DFT results

monoclinic Ac2Bi3Li4Rb2Sb (space group Cm, monoclinic) | r2SCAN | formation energy from the elements: -0.89 eV per atom